Computed values

CaHAsO₄·2H₂O (Cc, monoclinic) | r2SCAN+rVV10 | energy of exfoliation: 40.2 meV Å⁻² | E_exf per atom: 51 meV per atom | interlayer binding energy without relaxation of the isolated layer: 62.1 meV Å⁻² | ionization potential of the 2D sheet: 6.78 eV
Bi2 Ca2 O5 (P2₁/c, monoclinic), electron carriers | HSE06+SOC | Seebeck coefficient at 600 K and a carrier concentration of 1e+18 cm⁻³: -645 μV K⁻¹ | Seebeck coefficient at 600 K and a carrier concentration of 1e+19 cm⁻³: -447 μV K⁻¹ | Seebeck coefficient at 600 K and a carrier concentration of 1e+20 cm⁻³: -250 μV K⁻¹ | Seebeck coefficient at 600 K and a carrier concentration of 1e+21 cm⁻³: -66 μV K⁻¹